Calculated properties

Compound; Space group; Functional; Result
Ba3Sc4O9; R-3, No. 148; DFT (r2SCAN); volume 14.4 Å³ per atom
La2ZnO4; C2/m, No. 12; DFT (r2SCAN); "calculated least direct gap slope with log volume -2.79 eV; hydrostatic bulk modulus 101 GPa"
TlGaO2Cl2; C2/c; rVV10; "shear modulus (Hill average) 18.77 GPa; Young's modulus (Hill average) 47.98 GPa; highest zone-centre vibration of the computed cell 635.7 cm⁻¹; energy of mixing from TlOCl and GaOCl in the Pmmn structure 14.23 meV/atom; Poisson's ratio (Hill average) 0.279"
TiFe6Al5; C2/m; DFT (r2SCAN); density 5.83 g/cm³